| Crystal | Space group | Functional | Remark | Result |
|---|---|---|---|---|
| Ge2TeSe | Pmc21 | r²SCAN + spin-orbit coupling | The undoped crystal's own electrons and holes change the coefficient by 10 μV/K or more up to 10¹⁹ per cm³ at 600 K and up to 10²⁰ at 900 K, and the second set's often at heavier doping and lower temperature too. Those values hang on the gap, and on giving electrons and holes the same relaxation time. r2SCAN usually makes a gap too narrow. HSE06 gives these bands a gap of 0.36 eV | σaa/τ at zero doping and T = 300 K 0.024 ×10¹⁸ per Ω m s; σaa/τ at zero doping and T = 600 K 1.2 ×10¹⁸ per Ω m s; σaa/τ at zero doping and T = 900 K 5.4 ×10¹⁸ per Ω m s; relaxation-time-normalized electrical conductivity of the undoped crystal parallel to the b axis at 300 K 0.021 ×10¹⁸ per Ω m s; relaxation-time-normalized electrical conductivity of the undoped crystal parallel to the b axis at 600 K 0.88 ×10¹⁸ per Ω m s; relaxation-time-normalized electrical conductivity of the undoped crystal parallel to the b axis at 900 K 4.3 ×10¹⁸ per Ω m s |
| YZnSn | P63/mmc | r²SCAN + spin-orbit coupling | The undoped crystal's own electrons and holes change the coefficient by 10 μV/K or more up to 10²¹ per cm³ at 300 K, up to 10²¹ at 600 K and up to 10²¹ at 900 K, and the second set's often at heavier doping and lower temperature too. Those values, of which some even have their sign reversed, hang on the overlap, and on giving electrons and holes the same relaxation time. r2SCAN can close a real gap. HSE06 gives these bands no gap | intrinsic electrical conductivity divided by the relaxation time at 300 K 97 ×10¹⁸ per Ω m s; intrinsic electrical conductivity divided by the relaxation time at 600 K 99 ×10¹⁸ per Ω m s; intrinsic electrical conductivity divided by the relaxation time at 900 K 100 ×10¹⁸ per Ω m s |
| Ba3AlSb3 | Cmce | HSE06 + spin-orbit coupling | - | intrinsic electrical conductivity divided by the relaxation time at 600 K 0.0016 ×10¹⁸ per Ω m s; intrinsic electrical conductivity divided by the relaxation time at 900 K 0.040 ×10¹⁸ per Ω m s |
| Li4Ba3Sb4 | Immm | r²SCAN + spin-orbit coupling | The undoped crystal's own electrons and holes change the coefficient by 10 μV/K or more up to 10²⁰ per cm³ at 300 K, up to 10²⁰ at 600 K and up to 10²⁰ at 900 K, and the second set's often at heavier doping and lower temperature too. Those values, of which some even have their sign reversed, hang on the overlap, and on giving electrons and holes the same relaxation time. r2SCAN can close a real gap. HSE06 gives these bands a gap of 0.02 eV | σaa/τ at zero doping and T = 300 K 9.1 ×10¹⁸ per Ω m s; σaa/τ at zero doping and T = 600 K 13 ×10¹⁸ per Ω m s; σaa/τ at zero doping and T = 900 K 17 ×10¹⁸ per Ω m s; relaxation-time-normalized electrical conductivity of the undoped crystal parallel to the b axis at 300 K 21 ×10¹⁸ per Ω m s; relaxation-time-normalized electrical conductivity of the undoped crystal parallel to the b axis at 600 K 29 ×10¹⁸ per Ω m s; relaxation-time-normalized electrical conductivity of the undoped crystal parallel to the b axis at 900 K 37 ×10¹⁸ per Ω m s |
| BaAs3 | C2/m | r²SCAN + spin-orbit coupling | The undoped crystal's own electrons and holes change the coefficient by 10 μV/K or more up to 10²⁰ per cm³ at 300 K, up to 10²⁰ at 600 K and up to 10²⁰ at 900 K, and the second set's often at heavier doping and lower temperature too. Those values, of which some even have their sign reversed, hang on the overlap, and on giving electrons and holes the same relaxation time. r2SCAN can close a real gap | intrinsic electrical conductivity divided by the relaxation time at 300 K 14 ×10¹⁸ per Ω m s; intrinsic electrical conductivity divided by the relaxation time at 600 K 17 ×10¹⁸ per Ω m s; intrinsic electrical conductivity divided by the relaxation time at 900 K 21 ×10¹⁸ per Ω m s |
| La2BiO5 | P21/c | r²SCAN + spin-orbit coupling | The undoped crystal's own electrons and holes change the coefficient by 10 μV/K or more up to 10²⁰ per cm³ at 300 K, up to 10²⁰ at 600 K and up to 10²¹ at 900 K, and the second set's often at heavier doping and lower temperature too. Those values, of which some even have their sign reversed, hang on the gap, and on giving electrons and holes the same relaxation time. r2SCAN usually makes a gap too narrow. HSE06 gives these bands a gap of 0.11 eV | undoped electrical conductivity over relaxation time along the best-conducting direction at 300 K 6.9 ×10¹⁸ per Ω m s; undoped electrical conductivity over relaxation time along the best-conducting direction at 600 K 18 ×10¹⁸ per Ω m s; undoped electrical conductivity over relaxation time along the best-conducting direction at 900 K 26 ×10¹⁸ per Ω m s; relaxation-time-normalized conductivity at 300 K (undoped, second-highest principal value) 1.3 ×10¹⁸ per Ω m s; relaxation-time-normalized conductivity at 600 K (undoped, second-highest principal value) 4.2 ×10¹⁸ per Ω m s; relaxation-time-normalized conductivity at 900 K (undoped, second-highest principal value) 7.4 ×10¹⁸ per Ω m s |
| skutterudite IrP3 | - | HSE06 + spin-orbit coupling | - | intrinsic electrical conductivity divided by the relaxation time at 600 K 0.0045 ×10¹⁸ per Ω m s; intrinsic electrical conductivity divided by the relaxation time at 900 K 0.097 ×10¹⁸ per Ω m s |
| SrGaSn | P63/mmc | HSE06 + spin-orbit coupling | - | σaa/τ at zero doping and T = 300 K 58 ×10¹⁸ per Ω m s; σaa/τ at zero doping and T = 600 K 59 ×10¹⁸ per Ω m s; σaa/τ at zero doping and T = 900 K 60 ×10¹⁸ per Ω m s; relaxation-time-normalized electrical conductivity of the undoped crystal parallel to the c axis at 300 K 120 ×10¹⁸ per Ω m s; relaxation-time-normalized electrical conductivity of the undoped crystal parallel to the c axis at 600 K 130 ×10¹⁸ per Ω m s; relaxation-time-normalized electrical conductivity of the undoped crystal parallel to the c axis at 900 K 120 ×10¹⁸ per Ω m s |
| GeIr2Se5 | P2/m | r²SCAN + spin-orbit coupling | The undoped crystal's own electrons and holes change the coefficient by 10 μV/K or more up to 10¹⁸ per cm³ at 600 K and up to 10¹⁹ at 900 K, and the second set's often at heavier doping and lower temperature too. Those values, of which some even have their sign reversed, hang on the gap, and on giving electrons and holes the same relaxation time. r2SCAN usually makes a gap too narrow. HSE06 gives these bands a gap of 1.30 eV | undoped electrical conductivity over relaxation time along the best-conducting direction at 600 K 0.0082 ×10¹⁸ per Ω m s; undoped electrical conductivity over relaxation time along the best-conducting direction at 900 K 0.17 ×10¹⁸ per Ω m s; relaxation-time-normalized conductivity at 600 K (undoped, second-highest principal value) 0.0033 ×10¹⁸ per Ω m s; relaxation-time-normalized conductivity at 900 K (undoped, second-highest principal value) 0.074 ×10¹⁸ per Ω m s; undoped σ/τ along the least conducting axis at 600 K 0.00082 ×10¹⁸ per Ω m s; undoped σ/τ along the least conducting axis at 900 K 0.014 ×10¹⁸ per Ω m s |
| Dy2NiAs2 | P63/mmc | HSE06 hybrid DFT | - | σaa/τ at zero doping and T = 300 K 100 ×10¹⁸ per Ω m s; σaa/τ at zero doping and T = 600 K 110 ×10¹⁸ per Ω m s; σaa/τ at zero doping and T = 900 K 120 ×10¹⁸ per Ω m s; relaxation-time-normalized electrical conductivity of the undoped crystal parallel to the c axis at 300 K 48 ×10¹⁸ per Ω m s; relaxation-time-normalized electrical conductivity of the undoped crystal parallel to the c axis at 600 K 46 ×10¹⁸ per Ω m s; relaxation-time-normalized electrical conductivity of the undoped crystal parallel to the c axis at 900 K 43 ×10¹⁸ per Ω m s |
| ullmannite-type IrSbSe | P213 | r²SCAN + spin-orbit coupling | - | intrinsic electrical conductivity divided by the relaxation time at 900 K 0.0043 ×10¹⁸ per Ω m s |
| Ag2BiScS4 | P2/m | HSE06 + spin-orbit coupling | - | undoped electrical conductivity over relaxation time along the best-conducting direction at 600 K 0.00011 ×10¹⁸ per Ω m s; undoped electrical conductivity over relaxation time along the best-conducting direction at 900 K 0.0096 ×10¹⁸ per Ω m s; relaxation-time-normalized conductivity at 600 K (undoped, second-highest principal value) 6.2e-05 ×10¹⁸ per Ω m s; relaxation-time-normalized conductivity at 900 K (undoped, second-highest principal value) 0.0068 ×10¹⁸ per Ω m s; undoped σ/τ along the least conducting axis at 600 K 3.3e-05 ×10¹⁸ per Ω m s; undoped σ/τ along the least conducting axis at 900 K 0.0040 ×10¹⁸ per Ω m s |
| HfGeTe4 | Cmc21 | r²SCAN + spin-orbit coupling | The undoped crystal's own electrons and holes change the coefficient by 10 μV/K or more up to 10¹⁸ per cm³ at 600 K and up to 10¹⁹ at 900 K, and the second set's often at heavier doping and lower temperature too. Those values hang on the gap, and on giving electrons and holes the same relaxation time. r2SCAN usually makes a gap too narrow. HSE06 gives these bands a gap of 0.64 eV | relaxation-time-normalized electrical conductivity of the undoped crystal parallel to the c axis at 300 K 0.00076 ×10¹⁸ per Ω m s; relaxation-time-normalized electrical conductivity of the undoped crystal parallel to the c axis at 600 K 0.096 ×10¹⁸ per Ω m s; relaxation-time-normalized electrical conductivity of the undoped crystal parallel to the c axis at 900 K 0.58 ×10¹⁸ per Ω m s |
| Sb2AsS2 | C2/m | HSE06 + spin-orbit coupling | - | undoped electrical conductivity over relaxation time along the best-conducting direction at 300 K 2.9e-05 ×10¹⁸ per Ω m s; undoped electrical conductivity over relaxation time along the best-conducting direction at 600 K 0.023 ×10¹⁸ per Ω m s; undoped electrical conductivity over relaxation time along the best-conducting direction at 900 K 0.28 ×10¹⁸ per Ω m s; relaxation-time-normalized conductivity at 300 K (undoped, second-highest principal value) 1e-05 ×10¹⁸ per Ω m s; relaxation-time-normalized conductivity at 600 K (undoped, second-highest principal value) 0.0077 ×10¹⁸ per Ω m s; relaxation-time-normalized conductivity at 900 K (undoped, second-highest principal value) 0.087 ×10¹⁸ per Ω m s |
| Zr2CuGe4 | Cmcm | r²SCAN + spin-orbit coupling | The undoped crystal's own electrons and holes change the coefficient by 10 μV/K or more up to 10²¹ per cm³ at 300 K, up to 10²¹ at 600 K and up to 10²¹ at 900 K, and the second set's often at heavier doping and lower temperature too. Those values hang on the overlap, and on giving electrons and holes the same relaxation time | σaa/τ at zero doping and T = 300 K 310 ×10¹⁸ per Ω m s; σaa/τ at zero doping and T = 600 K 300 ×10¹⁸ per Ω m s; σaa/τ at zero doping and T = 900 K 290 ×10¹⁸ per Ω m s; relaxation-time-normalized electrical conductivity of the undoped crystal parallel to the b axis at 300 K 100 ×10¹⁸ per Ω m s; relaxation-time-normalized electrical conductivity of the undoped crystal parallel to the b axis at 600 K 92 ×10¹⁸ per Ω m s; relaxation-time-normalized electrical conductivity of the undoped crystal parallel to the b axis at 900 K 85 ×10¹⁸ per Ω m s |
| ZrAs2 | Pnma | HSE06 + spin-orbit coupling | - | σaa/τ at zero doping and T = 300 K 89 ×10¹⁸ per Ω m s; σaa/τ at zero doping and T = 600 K 90 ×10¹⁸ per Ω m s; σaa/τ at zero doping and T = 900 K 92 ×10¹⁸ per Ω m s; relaxation-time-normalized electrical conductivity of the undoped crystal parallel to the b axis at 300 K 75 ×10¹⁸ per Ω m s; relaxation-time-normalized electrical conductivity of the undoped crystal parallel to the b axis at 600 K 81 ×10¹⁸ per Ω m s; relaxation-time-normalized electrical conductivity of the undoped crystal parallel to the b axis at 900 K 90 ×10¹⁸ per Ω m s |